DFT results

[WC] LaY4Al2 (space group R-3m): electronic density of states near the Fermi level (within about 0.2 eV) = 0.883 states/eV per atom
[rMS-RPBEl] AgGaTe2 (space group R3m): electronic density of states near the Fermi level (within about 0.2 eV) = 0.235 states/eV per atom, average band velocity magnitude at EF = 3.258 10⁵ m/s
[DFT-r2SCAN] Au2Sn (space group P4/nmm): electronic density of states near the Fermi level (within about 0.2 eV) = 0.312 states/eV per atom
[r2SCAN+D3(BJ)-ATM] TiAu2 (space group I4/mmm), (101) surface, 9.5 Å film: electronic density of states near the Fermi level (within about 0.2 eV) = 0.649 states/eV per atom, spin polarization P close to the Fermi level = 12.50 %, maximum local spin moment = 0.775 μ_B
[r2SCAN+SOC] Ta6V7(10-11) (space group R-3m), d_slab = 8.5 Å: electronic density of states near the Fermi level (within about 0.2 eV) = 1.161 states/eV per atom
[WC] InAl2Sn (space group Fm-3m), in the unit cell of InGa2Sn (remark: doubtful): electronic density of states near the Fermi level (within about 0.2 eV) = 0.448 states/eV per atom, average band velocity magnitude at EF = 12.00 10⁵ m/s
[MS-PBEl] PdAuNiSn2 (space group P3m1), -0.5% biaxial strain in the (10-10) plane: electronic density of states near the Fermi level (within about 0.2 eV) = 0.400 states/eV per atom
[WC] CaIr2Ga2 (space group P4/mbm): electronic density of states near the Fermi level (within about 0.2 eV) = 0.285 states/eV per atom
[DFT-r2SCAN] VRh (space group Cmmm), +0.8% uniaxial strain along [001]: electronic density of states near the Fermi level (within about 0.2 eV) = 0.580 states/eV per atom, average band velocity magnitude at EF = 3.077 10⁵ m/s, strain energy = 0.799 meV/atom, σ (uniaxial, tension positive) = 2.511 GPa
[TPSS] CPb3 (space group Pmmn): electronic density of states near the Fermi level (within about 0.2 eV) = 0.450 states/eV per atom
[DFT-PBEsol] Sc4AsS4 (space group C2/m), +3% uniaxial strain along [100]: electronic density of states near the Fermi level (within about 0.2 eV) = 0.260 states/eV per atom, strain energy = 5.391 meV/atom, σ (uniaxial, tension positive) = 2.896 GPa
[DFT-r2SCAN] ScRhPdCd (space group F-43m), on the lattice of ScRhNiCd: electronic density of states near the Fermi level (within about 0.2 eV) = 0.509 states/eV per atom, average band velocity magnitude at EF = 4.001 10⁵ m/s
[r2SCAN+SOC] MgPt5Ag2 (space group I4/mmm), (100) surface, 5.9 Å film: electronic density of states near the Fermi level (within about 0.2 eV) = 0.826 states/eV per atom
[DFT (LDA)] AgPdAu6 (space group I4/mmm) (remark: doubtful): electronic density of states near the Fermi level (within about 0.2 eV) = 0.337 states/eV per atom
[TM] Mg5Bi (space group R32), (10-10) surface, 9.6 Å film: electronic density of states near the Fermi level (within about 0.2 eV) = 0.507 states/eV per atom
[DFT-PBEsol] NbW2Mo4 (space group C2/m), 16 GPa: electronic density of states near the Fermi level (within about 0.2 eV) = 0.486 states/eV per atom